DFT results

With DFT (r2SCAN), we obtain for TlV2O4(IO3)3 (Ima2) an electron mass (along a) of 2.9 m_e, an electron mass (along b) of 5.7 m_e and an electron mass (along c) of 9.2 m_e.
Calculations on potassium peroxide (Cmce) with DFT (r2SCAN) yield an electron mass (along a) of 0.75 m_e, an electron mass (along b) of 1.2 m_e and an electron mass (along c) of 1.9 m_e.
Calculations on P11H3 (Cm) with r²SCAN+rVV10 yield an electron mass (along b) of 0.34 m_e, an electron mass (at 3° from a) of 0.98 m_e and an electron mass (at 3° from the normal to the ab plane) of 2.6 m_e.
With DFT (r2SCAN), we obtain for Na6Be2O5 (P4_2/mnm) an electron mass (in the ab plane) of 0.42 m_e and an electron mass (along c) of 0.52 m_e.
With r²SCAN+rVV10, we obtain for antimony trifluoride (Ama2) an electron mass (along c) of 1.4 m_e, an electron mass (along a) of 1.6 m_e and an electron mass (along b) of 1.9 m_e.
Calculations on Cs3KH4 (Cmmm) with r²SCAN+rVV10 yield an electron mass (along a) of 0.47 m_e, an electron mass (along b) of 0.52 m_e and an electron mass (along c) of 0.53 m_e.
With r²SCAN+rVV10, we obtain for HgCdTe2 (Cm) an electron mass (along b) of 0.039 m_e, an electron mass (at 7° from c) of 0.040 m_e and an electron mass (at 7° from the normal to the bc plane) of 0.040 m_e.
With r²SCAN+rVV10, we obtain for C16H18ClNO2 (P2_1) an electron mass (along b) of 4.0 m_e, an electron mass (along a) of 4.0 m_e and an electron mass (normal to the ab plane) of 16 m_e.
With r²SCAN+rVV10, we obtain for C22H28K2O14 (P-1) an electron mass (at 2° from a) of 2.4 m_e and an electron mass (at 6° from b) of 30 m_e.
With r²SCAN+U+rVV10, we obtain for FeAlO2Cl2 (Pmm2) an electron mass (along a) of 0.90 m_e.
With r²SCAN+rVV10, we obtain for Ca2PbCl6 (P-31m) an electron mass (in the ab plane) of 2.0 m_e and an electron mass (along c) of 1.1 m_e.
Calculations on Pa2TeO8 (C2/m) with DFT (r2SCAN) yield an electron mass (at 20° from [101]) of 0.70 m_e, an electron mass (along b) of 1.6 m_e and an electron mass (at 18° from [10−1]) of 4.7 m_e.
With r²SCAN+rVV10, we obtain for RaPH (R3m) an electron mass (in the ab plane) of 0.53 m_e and an electron mass (along c) of 0.41 m_e.
Calculations on InRuO4 (P2/c) with DFT (r2SCAN) yield an electron mass (at 16° from c) of 1.9 m_e, an electron mass (at 16° from the normal to the bc plane) of 2.9 m_e and an electron mass (along b) of 6.7 m_e.
Calculations on CaZnZr2N4 (Cmcm) with DFT (r2SCAN) yield an electron mass (along a) of 0.33 m_e, an electron mass (along b) of 0.87 m_e and an electron mass (along c) of 2.0 m_e.
With r²SCAN+rVV10, we obtain for PdS2Cl6 (P-1) an electron mass (at 8° from c) of 0.86 m_e, an electron mass (at 25° from [110]) of 2.7 m_e and an electron mass (at 26° from [1−10]) of 15 m_e.